Computed values

Within rigid-ion Morse (force field), tetragonal ordered Zr0.5Ti0.5O2 in P-4m2, #115 is found to have a cell volume of 67.70 Å³ and a number of atoms in the cell of 6. tetragonal Al1 In1 Se4 Zn1 in I-4, #82 was studied in PBE, where its cell volume (14 atoms) equals 370.3 Å³ and its volume per atom equals 26.45 Å³. Within PBEsol, trigonal B6 Co1 Ru3 in P3m1, #156 is found to have a cell volume V (10 atoms) of 88.80 Å³ and a volume per atom of 8.880 Å³. defect chalcopyrite CdGa2Te4 was studied in WC, where its cell volume equals 436.9 Å³ and its number of formula units Z equals 2. PtTi2Te4 in C2/m was studied in r²SCAN+rVV10, where its conventional cell volume equals 2261 Å³, its number of atoms in the cell equals 84 and its volume per atom equals 26.92 Å³. hanawaltite (Hg7O3Cl2) was studied in r2SCAN, where its volume of the unit cell equals 1092 Å³ and its number of atoms in the cell equals 48. Within MACE-MPA-0 (machine-learned potential), monoclinic Al1 B4 In1 N2 Sb4 in Cm, #8 is found to have a unit cell volume of 419.9 Å³ and a number of formula units Z of 2. Within r2SCAN, orthorhombic Ga5 Hf1 Rh6 in Cmmm, #65 is found to have a conventional cell volume of 339.1 Å³ and a number of formula units Z of 2.